{"formula": "monoclinic K2SrHgF8", "sg": "No. 10", "xc": "r2SCAN", "ΔE_hull [meV atom⁻¹]": 71, "cohesive energy [eV atom⁻¹]": 3.41, "D_calc [g/cm^3]": 4.34, "DFT+SOC formation energy [eV atom⁻¹]": -2.498}